At the PET-OMAD-S (machine-learned potential) level, MgCdZn2Se4 (space group Pm) shows a volume of the unit cell of 197.6 Å³, a number of atoms in the cell of 8 and a volume per atom of 24.70 Å³.

At the PBEsol level, tetragonal Cs₂NaLiSe₂ (space group P-4m2) shows a volume of the unit cell of 182.9 Å³ and a number of formula units Z of 1.

According to r2SCAN, monoclinic HfNTe (space group P2/c) has a volume of the unit cell (Z = 4) of 301.1 Å³ and a volume per atom of 25.09 Å³.

At the M06-SX level, GaAs (space group P63/mmc) shows a volume of the unit cell of 74.93 Å³ and a number of formula units Z of 2.

According to PBEsol, orthorhombic ordered Sn₀.₅Si₀.₅O₂ (space group Cmmm) has a volume of the unit cell of 119.1 Å³ and a number of atoms in the cell of 12.

According to r2SCAN, tetragonal Ti₄NiBi₂ (space group I4/mcm) has a volume of the unit cell (Z = 4) of 543.8 Å³.

At the r²SCAN+rVV10 level, rhombohedral Ag₂PuI₆ (space group R3) shows a volume of the unit cell (hexagonal axes) of 968.2 Å³, a number of atoms in the cell of 27 and a volume per atom of 35.86 Å³.

At the r2SCAN level, monoclinic Rb₂TeSOF₄ (space group Cm) shows a volume of the unit cell of 363.3 Å³ and a number of formula units Z of 2.

At the PBEsol level, body-centered tetragonal In shows a volume of the unit cell (2 atoms) of 51.14 Å³.

According to r2SCAN, Rb2Bi2(SeO3)3F2 (space group Cm) has a volume of the unit cell of 607.0 Å³ and a number of formula units Z of 2.

According to SevenNet-l3i5 (machine-learned potential), orthorhombic Mg₂HgSSe₂ (space group Cmc2₁) has a volume of the unit cell of 646.2 Å³, a number of formula units Z of 4 and a volume per atom of 26.93 Å³.

At the r2SCAN level, hexagonal HfMn₆Ga₂Ge₄ (space group P6/mmm) shows a volume of the unit cell (13 atoms) of 184.0 Å³ and a volume per atom of 14.15 Å³.

At the SevenNet-l3i5 (machine-learned potential) level, K3In2GaO6 (space group C2/m) shows a volume of the unit cell of 343.1 Å³ and a number of atoms in the cell of 24.

At the PET-MAD-S 1.6 (machine-learned potential) level, cubic Sr₂MgWO₆ (space group Fm-3m) shows a volume of the unit cell (Z = 4) of 494.8 Å³.

According to r²SCAN+rVV10, monoclinic Tl₂ReI₄Cl₂ (space group C2/m) has a volume of the unit cell of 601.9 Å³ and a number of atoms in the cell of 18.

At the r2SCAN level, Y2Pt3Ge5 (space group Cmc21) shows a volume of the unit cell of 732.8 Å³ and a number of formula units Z of 4.

At the r2SCAN level, monoclinic ScGe₂SbSe₄S (space group Cm) shows a volume of the unit cell (Z = 2) of 456.9 Å³ and a volume per atom of 25.38 Å³.

At the r²SCAN+rVV10 level, orthorhombic TaSF₃ (space group Immm) shows a volume of the unit cell (10 atoms) of 168.8 Å³.

At the r²SCAN+rVV10 level, rhombohedral KPmIn₂I₆ (space group R3) shows a volume of the unit cell (hexagonal axes, 30 atoms) of 1361 Å³ and a volume per atom of 45.36 Å³.

At the r2SCAN level, TaNb2C3 (space group R32) shows a volume of the unit cell (hexagonal axes) of 208.2 Å³ and a number of formula units Z of 3.

According to r2SCAN, monoclinic Bi₃SbTe₆ (space group P2₁/m) has a volume of the unit cell of 741.6 Å³ and a number of atoms in the cell of 20.

At the r²SCAN+D4 level, rhombohedral AlGeSe (space group R-3m) shows a volume of the unit cell (hexagonal axes, Z = 6) of 437.6 Å³.

At the PBE level, orthorhombic RuOCl₂ (space group Immm) shows a volume of the unit cell of 176.1 Å³ and a number of atoms in the cell of 8.

According to r²SCAN+rVV10, Pb2CdO2Cl2 (space group C2/m) has a volume of the unit cell of 299.3 Å³, a number of atoms in the cell of 14 and a volume per atom of 21.38 Å³.